Calculated properties

At the HSE06 hybrid DFT level, Mg3CaSi4O12 (C2) shows a calculated direct gap Eg^dir of 6.74 eV.